Q: What does HSE06 hybrid DFT give for CoS4V2 [C2/m]?
A: The mh* in the heaviest direction is 2.6 m_0, the mh* (DOS) is 1.2 m_0 and the Nv at 300 K is 3.3e+19 per cm³.